TaIrGe in P-42m, No. 111 / r2SCAN meta-GGA / unit cell volume 219.2 Å³ / number of formula units Z 4
In3Al2NSb4 in R3m, No. 160 / DFT (PBEsol) / unit cell volume (hexagonal axes, 30 atoms) 853.9 Å³
Cu2AuTe6 in P-31m, No. 162 / DFT (PBEsol) / unit-cell volume 213.0 Å³ / number of atoms in the cell 9
V5C4P in P-6m2, No. 187 / DFT (PBE) / unit cell volume (Z = 1) 97.90 Å³
RuFe2ZnC in P4/mmm, No. 123 / BLYP / volume of the unit cell (Z = 1) 61.14 Å³
DyPdGa2 in Cmcm, No. 63 / r2SCAN meta-GGA / unit cell volume 291.0 Å³ / number of atoms in the cell 16 / volume per atom 18.19 Å³
CaMg2As2 in P-3m1, No. 164 / DFT (PBEsol) / conventional cell volume (5 atoms) 114.7 Å³
L12 LuPd3 / r2SCAN meta-GGA / volume of the unit cell 66.40 Å³ / number of formula units Z 1 / volume per atom 16.60 Å³
PrY7V8O32 in I-4, No. 82 / r2SCAN meta-GGA / conventional cell volume (Z = 2) 1148 Å³
lanthanum tantalate (LaTaO4) in P-4m2, No. 115 / r2SCAN meta-GGA / unit-cell volume 75.25 Å³ / number of atoms in the cell 6
Ni12FeO13 in R-3, No. 148 / r2SCAN+U / volume of the conventional unit cell (hexagonal axes, 78 atoms) 719.9 Å³
NbFeSb in F-43m / SevenNet-l3i5 (machine-learned potential) / cell volume 212.7 Å³ / number of atoms in the cell 12
Ba6RuOsN6O in R3, No. 146 / r2SCAN+D3(BJ) (remark: doubtful: the cell isn't fully relaxed) / cell volume V (hexagonal axes) 963.4 Å³ / number of atoms in the cell 45
demicheleite-(I) (bismuth sulfoiodide) / r2SCAN+rVV10 / volume of the conventional unit cell (Z = 4) 370.8 Å³ / volume per atom 30.90 Å³
In2SiGeO7 in Cm, No. 8 / DFT (PBEsol) / cell volume V (Z = 2) 274.5 Å³
HfPdSi in Pnma, No. 62 / SevenNet-0 (machine-learned potential) / volume of the unit cell 195.8 Å³ / number of formula units Z 4
BaTeSe3 in Pnma / r2SCAN+rVV10 / unit cell volume (20 atoms) 624.8 Å³
RuWCN in Pmm2 / DFT (PBEsol) / unit cell volume (Z = 1) 39.80 Å³
LiYS2 in I41/amd, No. 141 / OFR2 / conventional cell volume (Z = 4) 318.3 Å³
Co3FeSi4 in R3, No. 146 / DFT (PBEsol) / volume of the conventional unit cell (hexagonal axes, 24 atoms) 254.8 Å³
Na2CaFeCl6 in P1 / r2SCAN+U / volume of the unit cell (Z = 1) 241.7 Å³
rock-salt germanium selenide in Fm-3m, No. 225 / r2SCAN meta-GGA / unit cell volume 177.4 Å³ / number of formula units Z 4
AuCd-type NbPt / r2SCAN+SOC / unit cell volume (4 atoms) 64.78 Å³ / volume per atom 16.20 Å³
NaCuZnF6 in R-3 / r2SCAN meta-GGA / unit cell volume (hexagonal axes, Z = 6) 643.7 Å³